compound; symmetry; functional; result
chalcopyrite copper indium ditelluride; -; r2SCAN+SOC; "cell volume V 485.5 Å³; number of formula units Z 4"
Sb₄Bi₃Cl₃; C2/m; PBE; "unit-cell volume 670.2 Å³; number of atoms in the cell 20"